DFT results

We ran r2SCAN+rVV10 on Sr$_{2}$NiIrGe$_{2}$ in Ibam, no. 72 and found that its distance to the convex hull is 32 meV atom⁻¹, its cohesion energy is 4.66 eV atom⁻¹, its DOS at the Fermi level is 0.44 per eV per atom, its γ$_{band}$ is 6.30 mJ/(mol K²), its mass per unit volume is 6.54 g/cm3 and its E$_{form}$ (SOC) is -0.570 eV atom⁻¹.